Calculated properties

compound & symmetry & case & method & surface energy [J/m²] \\
\hline
GaMn3 & I4/mmm, No. 139 & (001) surface & DFT-r2SCAN & 1.65 \\